Simulation summary

Task: estimate the HSE06, on the structure from r²SCAN+rVV10 result for As$_{2}$SeS$_{2}$ in P2$_{1}$/c.
Answer: optical dielectric constant ε$_{∞}$ calculated with HSE06 7.75